Simulation summary

| Crystal | Symmetry | Case | Functional | Remark | Result | experiment |
|---|---|---|---|---|---|---|
| LiTbGe | P-62m | - | r2SCAN + spin-orbit coupling | The undoped crystal's own electrons and holes change the coefficient by 10 μV/K or more up to 10²⁰ per cm³ at 300 K, up to 10²⁰ at 600 K and up to 10²¹ at 900 K, and the second set's often at heavier doping and lower temperature too. Those values, of which some even have their sign reversed, hang on the overlap, and on giving electrons and holes the same relaxation time. r2SCAN can close a real gap. In the DFT code and without spin-orbit coupling, HSE06 gives these bands no gap | undoped Seebeck coefficient (300 K) -45 μV/K; undoped Seebeck coefficient (600 K) -38 μV/K; undoped Seebeck coefficient (900 K) -28 μV/K | - |
| C40 vanadium disilicide | P6_222 | uniaxial [11-20] strain of -2.4% | r2SCAN meta-GGA | without LO-TO splitting | top optical phonon 432 cm⁻¹ | - |
| Sc4P3 | I-43d | - | r2SCAN meta-GGA | - | bulk modulus 105 GPa | - |
| TiAl3-type TaNi3(100) surface | - | 5.4 Å thick film | DFT (PBEsol) | - | surface energy 3.09 J/m² | - |
| KSbSeS | C2 | - | r2SCAN+rVV10 shifted to the HSE06 gap | - | refractive index at long wavelengths 2.52; electronic permittivity 6.36; refractive index at 589 nm 2.90; birefringence at long wavelengths 0.591; birefringence at 589 nm 0.859; onset of direct absorption at 1 per μm 2.11 eV | - |
| Sr2Zn2O2TeS | P3m1 | - | r2SCAN meta-GGA | - | electron Frohlich coupling 1.19; electron polaron binding 45 meV; electron polaron mass 0.35 m_e; hole Frohlich coupling 1.97; hole polaron binding 75 meV | - |
| TiF4 (titanium tetrafluoride) | P6_3/m | - | r2SCAN+U+rVV10 | - | energy of formation -3.57 eV per atom | TiF4 (Pnma): formation enthalpy = -392 kcal/mol |
| NiCu | Pm-3m | keeping the PdCu lattice | r2SCAN meta-GGA | - | net moment 0.23 μB per atom | - |
| C18H16N14O2Zn | P-1 | - | r2SCAN+rVV10 | - | elastic constant (C24) 31.0 GPa; elastic constant (C25) 7.4 GPa; elastic constant (C26) -1.5 GPa; elastic constant (C34) 30.4 GPa; elastic constant (C35) 12.1 GPa; elastic constant (C36) 6.6 GPa | - |
| CaBi | P6_3/mmc | - | r2SCAN+rVV10 | - | reflectance (450 nm) 42 %; reflectance (550 nm) 35 %; reflectance (633 nm) 49 %; reflectance (650 nm) 49 % | - |
| Ca2Pm3Tl4 | P-3m1 | - | r2SCAN meta-GGA | - | states at Fermi level with spin-orbit coupling 0.62 per eV per atom | - |
| BaLaAuSe3 | Cmcm | - | r2SCAN+rVV10 | - | nearest neighbours (Au–Se) 2.61 Å; nearest neighbours (La–Se) 2.99 Å; nearest neighbours (Ba–Se) 3.23 Å | - |